Compound	Space group	Method	Remark	Total spin moment [μB per formula unit]
AlGeSe	R-3m	HSE06+D3	-	0.00
Ba2AgFeO6	Fm-3m	r2SCAN+U	-	0.00
Cu2NiWO5	P21/m	r2SCAN+U	-	0.00
Y3GaO	Pnma	r2SCAN+rVV10	-	1.23
Nb2Fe7	Fmmm	PBEsol	another spin order may be lower	11.69
FePtPdCu	F-43m	HSE12s	another spin order may be lower	4.38
BaMgPt2O6	C2221	r2SCAN	-	0.00
CsCuCl2	I4/mcm	r2SCAN+rVV10	-	0.00
Ta2W6NbCo	Amm2	HSEsol	another spin order may be lower	2.07
BaCoPO5	C2	PBE+U	another spin order may be lower	1.34
Na2Li3Hg2Bi5	I4mm	r2SCAN	-	0.00
V4Pd21	I4/m	r2SCAN	-	6.61